Ba2Au3ZnGa4 (space group P-4m2) by DFT-r2SCAN → unit-cell volume (10 atoms) 226.1 Å³, volume per atom 22.61 Å³
orthorhombic Zr6SeS3 (space group Amm2, orthorhombic) by r2SCAN+D3(BJ) → unit cell volume 393.8 Å³, number of atoms in the cell 20, volume per atom 19.69 Å³